## CdAsP in C2
PBEsol results
cell volume (Z = 4): 275.7 Å³
volume per atom: 22.98 Å³

## Ta-Mo-Co compound Ta5Mo4Co in P4/mmm, #123
EAM (force field) results
conventional cell volume (10 atoms): 163.1 Å³

## Ag2HgSiSe3Te in Cm, #8
r2SCAN results
volume of the conventional unit cell: 434.2 Å³
number of formula units Z: 2

## K6CaTeSe3 in P63mc, #186
r2SCAN+rVV10 results
unit cell volume (22 atoms): 794.4 Å³

## ScRh2Si (scandium rhodium silicide) in I4/mmm, #139
PBEsol results
volume of the conventional unit cell (8 atoms): 112.8 Å³
volume per atom: 14.10 Å³

## La-Mg-Ag-Au compound LaMgAgAu in F-43m, #216
r2SCAN results
unit-cell volume: 371.7 Å³
number of atoms in the cell: 16

## Mn-Ir compound MnIr3 in P63/mmc, #194
HSEsol results
remark: not the ground state
unit cell volume (Z = 2): 110.0 Å³

## Nd2W2O9 (neodymium tungsten oxide) in P-1, #2
MACE-MPA-0+D3(BJ) (machine-learned potential) results
unit cell volume: 347.3 Å³
number of atoms in the cell: 26